First-principles data

PBEsol+DMFT run on TaVB4 [P6/mmm] finished: Sommerfeld parameter γ = 6.924 mJ/(mol K²)